Computed values

Within r2SCAN+U, Fe2Ti3P6O24Te (space group P1) is found to have a volume per atom of 12.5 Å³ per atom.

Within EAM (force field), B2 cobalt aluminide is found to have a volume per atom of 13.1 Å³ per atom.

amorphous Si0.88Zr0.12O0.24N1.173 was studied in r2SCAN+rVV10 (remark: a learned potential made the glass), where its density equals 3.318 g cm⁻³, its elastic modulus (E) equals 204.017 GPa, its average number of nearest neighbors per cation equals 4.186, its mean nearest-neighbour bond distance equals 1.802 Å and its formation energy per atom equals -1.414 eV atom⁻¹.

Within hybrid DFT (HSE06), Be2CaBa3N4 (space group Amm2) (remark: doubtful: the cell and its end members may not have kept one structure) is found to have an E_mix (ref. Ba2BeN2 and Ca2BeN2, both I4/mmm) of 64.99 meV atom⁻¹.

Within DFT (r2SCAN), BiZr2Sc (space group Cmcm) (remark: metallic, and in good metals electrons carry most of the heat) is found to have a κ_e (Wiedemann–Franz, 300 K) of 9.1 W/m-K, a ratio of bulk modulus to shear modulus of 2.15, a longitudinal acoustic velocity of 4.18 km s⁻¹, a shear-wave speed c_s of 2.24 km s⁻¹, a v_m of 2.50 km s⁻¹, a T_D of 257 K and a glass limit of κ_lat of 0.57 W/m-K.

amorphous Ge21Te50Se29 was studied in r2SCAN+rVV10 (remark: a learned potential made the glass), where its static dielectric constant κ equals 20.5.

Within r2SCAN+rVV10, Li (110)/Sr-terminated SrHfO3 (010) (remark: this method failed a lab check: a work of adhesion's change between two substrates) is found to have a work of separation (WoS) of 0.97 J m⁻², a W_adh (upper limit 2 × metal surface energy) of 0.97 J m⁻² and an angle of contact of 40 °.

Within BEEF-vdW, carbon dioxide-III (space group Cmce) (at p = 2 GPa) is found to have a min. optical phonon freq. at Γ (imag. as negative) of 61.55 cm-1.

Aluminum-site cobalt in Al2C3N6 (space group R-3c) was studied in r2SCAN with HSE06 band edges, where its unpaired-spin count for q = +1 equals 1, its unpaired-spin count for q = 0 equals 0.00 and its unpaired-spin count for q = -1 equals 3.

Within DFT (r2SCAN), SnTaSe2 (space group P-6m2) (-0.75% [1-100] uniaxial strain) is found to have a density of states N(E) averaged over approximately E_F ± 0.2 eV of 0.392 states/eV per atom, an average band velocity magnitude at E_F of 5.474 10⁵ m/s, an energy relative to the unstrained structure of 0.448 meV atom⁻¹ and a σ (uniaxial, tension positive) of -0.892 GPa.

In2Ag3La (space group Cmmm) was studied in DFT (r2SCAN), where its intraband plasma frequency equals 5.05 eV, its rms electron group velocity at E_F equals 7.38 ×10⁵ m/s, its electrical resistivity times electron MFP equals 14.9 ×10⁻¹⁶ Ω m², its ω_p,min equals 4.69 eV, its plasma frequency along the direction where it is highest equals 5.64 eV and its resistivity–mean free path product along the best axis equals 12.0 ×10⁻¹⁶ Ω m².

Within SevenNet-l3i5 (machine-learned potential), CoCaPH (space group R-3m) is found to have a bulk elastic modulus of 78 GPa.

K5Eu2Si4O13F (space group P21/m) was studied in DFT (r2SCAN), where its net spin moment equals 0.48 μB/atom.

Within PET-OMAD-S (machine-learned potential), MgBa2Se2Cl2 (space group I4/mmm) is found to have an elastic stiffness coefficient c44 of 8.73 GPa, a ν_VRH of 0.314, an aggregate compressional wave velocity V_P of 3.672 km s⁻¹, an isotropic aggregate V_S of 1.911 km s⁻¹ and a θ_D from elastic constants of 205.6 K.

BaIrSb2 (space group Cmcm) was studied in r2SCAN+rVV10, where its elastic constant C44 equals 30.7 GPa, its elastic constant C55 equals 37.0 GPa and its elastic constant C66 equals 31.2 GPa.

UY3Li4S8 (space group R-3m) was studied in DFT (r2SCAN), where its DOS at E_F with SOC equals 0.07 per eV per atom.

Al2Cs2As2S (space group C2/m) (at p = 2 GPa) was studied in DFT-PBEsol, where its min. optical phonon freq. at Γ (imag. as negative) equals 51.68 cm-1.

La8Mg2Al (space group C2/m) was studied in DFT (r2SCAN), where its intraband plasma frequency equals 2.34 eV, its rms electron group velocity at E_F equals 2.58 ×10⁵ m/s, its electrical resistivity times electron MFP equals 25.0 ×10⁻¹⁶ Ω m², its ω_p,min equals 2.02 eV, its plasma frequency along the direction where it is highest equals 2.49 eV and its resistivity–mean free path product along the best axis equals 22.2 ×10⁻¹⁶ Ω m².

Within r2SCAN+rVV10 and r2SCAN, Zn2HgMg2Se5 (space group I-4m2) is found to have a peak center of the strongest Raman line of 89 cm-1, a percent of the area under the Raman spectrum due to the strongest band of 47, a scattering efficiency of the strongest Raman line of 250 ×10⁻⁹ per cm per sr, a total Raman scattering efficiency S of 540 ×10⁻⁹ per cm per sr and a mean optical dielectric constant of 6.04.

C2/c Cu6Sn5(100) on Fm-3m Ag(110) was studied in r2SCAN+rVV10, where its work of interfacial separation equals 1.86 J m⁻², its shortest interatomic distance across the interface equals 2.62 Å and its work function of the film minus that of the substrate equals 0.27 eV.

Zr2SiAsSe2 (space group P-4m2) was studied in r2SCAN+rVV10 (remark: metallic, and in good metals electrons carry most of the heat), where its ratio of bulk modulus to shear modulus equals 1.80, its longitudinal acoustic velocity equals 5.40 km s⁻¹, its shear-wave speed c_s equals 3.05 km s⁻¹, its v_m equals 3.40 km s⁻¹, its T_D equals 379 K and its glass limit of κ_lat equals 0.90 W/m-K.

Within DFT (r2SCAN), CaLa2YS4 (space group P2/m) is found to have a volume per atom of 23.7 Å³ per atom.

ZnAgAu2 (space group P4mm) was studied in PET-MAD-S 1.6 (machine-learned potential) (remark: doubtful: it relaxed to a cell whose proportions differ from the given one's by over 8%), where its Hill-averaged shear modulus G_H equals 20.48 GPa, its VRH Young's modulus equals 57.59 GPa, its elastic stiffness coefficient c11 equals 122.3 GPa, its elastic stiffness coefficient c12 equals 88.95 GPa, its elastic stiffness coefficient c13 equals 97.52 GPa and its elastic stiffness coefficient c33 equals 108.5 GPa.

Ta3N5 (001) covered by SnO2 (100) was studied in r2SCAN+rVV10 with HSE06 band edges, where its ΔE_v (film relative to the substrate) equals -2.94 eV and its ΔE_c (film relative to the substrate) equals -2.32 eV.

Ba5GaRh2O11 (space group Pnma) was studied in DFT (r2SCAN), where its electron density-of-states effective mass equals 8.8 m0, its conduction band effective density of states N_c at 300 K equals 6.5e+20 per cm³, its energy distance to the next-lowest conduction band with the same spin orientation equals 0.00 eV, its exchange splitting between the conduction band minima of the two spin channels equals 2.07 eV, its effective mass of a hole (m*_h) equals 8.1 m0 and its m*_DOS,h equals 5.0 m0.

Within DFT (LDA), PbSn2Ba6Ge3 (space group C2) (remark: doubtful: it includes the strain energy of another functional's geometry) is found to have an E_mix (ref. Ba2SnGe and Ba2PbGe, both Amm2) of 0.027 meV atom⁻¹.

BiAlPt2Hf2 (space group I-42d) was studied in r2SCAN+SOC, where its valence-band spin splitting equals 24 meV, its coefficient α of the SOC-induced valence-band spin splitting equals 0.15 eV Å, its spin-orbit-induced spin splitting in the conduction band equals 25 meV and its SOC-induced spin-splitting parameter α (conduction band) equals 0.43 eV Å.

Conduction electrons in tantalum dioxide (TaO2) (space group Pbca) was studied in HSE06+SOC, where its Seebeck coefficient (1e+18 cm⁻³ doping, 600 K) equals -336 μV K⁻¹, its Seebeck coefficient (1e+19 cm⁻³ doping, 600 K) equals -311 μV K⁻¹ and its Seebeck coefficient (1e+20 cm⁻³ doping, 600 K) equals -142 μV K⁻¹.

Within r2SCAN+rVV10, PdSe4S2Br2 (space group P-1) is found to have an electron density-of-states effective mass of 2.8 m0, a conduction band effective density of states N_c at 300 K of 1.2e+20 per cm³, an energy separation to the next conduction band of 0.97 eV, an effective mass of a hole (m*_h) of 2.3 m0, a m*_DOS,h of 2.9 m0 and a N_V (300 K) of 1.2e+20 per cm³.

Within DFT (r2SCAN), Mg3RuAg2In3 (space group P-62m) is found to have a C_abs/V of a small sphere in water (400–700 nm) of 13 μm²/μm³ and a C_abs/V of a small sphere in water (700–1350 nm) of 4.5 μm²/μm³.

A silver vacancy defect in SnMgAg2S4 (space group I-4) (growth environment most conducive to this defect, lattice site 2c (0, 0.5, 0.25)) was studied in r2SCAN with HSE06 band edges (remark: further charges may be stable), where its ΔE_f(q = +1) with the Fermi energy at the VBM equals 1.56 eV, its ΔE_f(q = 0) with the Fermi energy at the VBM equals 1.48 eV and its ΔE_f(q = -1) with the Fermi energy at the VBM equals 1.68 eV.

Ba2Ca2BiSbS (space group I4mm) was studied in r2SCAN+rVV10 shifted to the HSE06 gap, where its real part of the refractive index at 589 nm with the electric field perpendicular to c equals 3.88 and its n_c(589 nm) equals 3.74.